Computed values

AgGeF6 (C2/m) was studied in r2SCAN+rVV10, where its largest spin moment within a sphere equals 0.62 μB. Bi<sub>2</sub>AmO<sub>4</sub>At (P4/mmm, tetragonal) was studied in DFT-r2SCAN, where its largest spin moment within a sphere equals 5.54 μB. Within r2SCAN+U, GaCrCl2F (P4/mmm) is found to have a largest spin moment within a sphere of 3.04 μB. Within r2SCAN+rVV10, K3Pu2ZrTe6 (C2/m) is found to have a largest spin moment within a sphere of 5.11 μB. C<sub>20</sub>H<sub>18</sub>N<sub>4</sub>O<sub>15</sub>P<sub>2</sub>V<sub>4</sub> (P-1, triclinic) was studied in r2SCAN+rVV10, where its largest spin moment within a sphere equals 0.64 μB. Within r2SCAN+U, K2UWO6 (I4/mmm) is found to have a largest spin moment within a sphere of 0.88 μB. Rb<sub>3</sub>TcO<sub>3</sub> (rubidium technetium oxide) (Cmcm, orthorhombic) was studied in DFT-r2SCAN, where its largest spin moment within a sphere equals 0.90 μB. intermetallic Nb<sub>3</sub>Mn<sub>8</sub>Ga (R3m, rhombohedral) was studied in DFT-r2SCAN, where its largest spin moment within a sphere equals 2.98 μB. CuFeCrS<sub>4</sub> (copper iron chromium sulfide) (P4<sub>1</sub>22, tetragonal) was studied in DFT-r2SCAN, where its largest spin moment within a sphere equals 2.64 μB, its mean spin splitting in the top 1 eV of filled states equals 0.028 eV, its mean spin splitting in the bottom 1 eV of empty states equals 0.016 eV, its largest spin polarisation of a current equals 6 % and its best other order less best altermagnet equals 0.5 meV per magnetic atom. Cr<sub>2</sub>MnRuN (chromium manganese ruthenium nitride) (Amm2, orthorhombic) was studied in DFT-r2SCAN, where its largest spin moment within a sphere equals 2.94 μB. TaVPt14 (P4/mmm) was studied in DFT-r2SCAN, where its largest spin moment within a sphere equals 1.35 μB. CoPtSbO<sub>6</sub> (P4<sub>2</sub>nm, tetragonal) was studied in r2SCAN+U, where its largest spin moment within a sphere equals 3.01 μB and its best other order less best altermagnet equals -12 meV per magnetic atom. Within r2SCAN+U, GaVO<sub>2</sub> (gallium vanadium oxide) (C2/m, monoclinic) is found to have a largest spin moment within a sphere of 1.46 μB. CeIrSi<sub>3</sub> (cerium iridium silicide) (I4mm, tetragonal) was studied in DFT-r2SCAN, where its largest spin moment within a sphere equals 0.82 μB. Na<sub>3</sub>Cr(PO<sub>4</sub>)<sub>2</sub> (C2/m, monoclinic) was studied in r2SCAN+U, where its largest spin moment within a sphere equals 2.45 μB. Within DFT-r2SCAN, Fr<sub>2</sub>TlPdF<sub>6</sub> (francium thallium palladium fluoride) (Fm-3m, cubic) is found to have a largest spin moment within a sphere of 0.61 μB. NiRh8 (I4/mmm) was studied in DFT-r2SCAN, where its largest spin moment within a sphere equals 0.76 μB. Within DFT-r2SCAN, AuCr2HS4 (P-6m2) is found to have a largest spin moment within a sphere of 2.75 μB, a mean spin splitting in the top 1 eV of filled states of 0.010 eV, a mean spin splitting in the bottom 1 eV of empty states of 0.028 eV and a best other order less best altermagnet of 2.7 meV per magnetic atom. Within r2SCAN+rVV10, NiMn<sub>2</sub>Te<sub>3</sub> (nickel manganese telluride) (P2<sub>1</sub>/m, monoclinic) is found to have a largest spin moment within a sphere of 4.06 μB. Within DFT-r2SCAN, intermetallic MnPd<sub>2</sub>Zn (I4/mmm, tetragonal) is found to have a largest spin moment within a sphere of 4.10 μB. Co<sub>4</sub>GeN (C2/c, monoclinic) was studied in DFT-r2SCAN, where its largest spin moment within a sphere equals 1.23 μB and its best other order less best altermagnet equals -72 meV per magnetic atom. intermetallic MgTi<sub>2</sub>In<sub>2</sub> (P4/mbm, tetragonal) was studied in DFT-r2SCAN, where its largest spin moment within a sphere equals 1.14 μB and its best other order less best altermagnet equals -38 meV per magnetic atom. Within r2SCAN+rVV10, AuNpCl<sub>6</sub> (gold neptunium chloride) (P-1, triclinic) is found to have a largest spin moment within a sphere of 2.15 μB.